DFT results

With r2SCAN+rVV10, we obtain for ReN2H [R3m, #160] a volume of the conventional unit cell (hexagonal axes, Z = 3) of 105.1 Å³.
With GGA-PBEsol, we obtain for ScHfZnSn [P4mm] a volume of the unit cell (Z = 1) of 78.06 Å³.